Simulation summary

Compound, Space group, Theory, Result
hexagonal Co₃V, P6₃/mmc, DFT-PBEsol, heat of formation -0.23 eV atom⁻¹
hexagonal Cr₂CAs, P6₃/mmc, DFT-r2SCAN, occupation n_4p per As atom 3.6; DOS-weighted average of E − E_F over occupied As 4p states -3.74 eV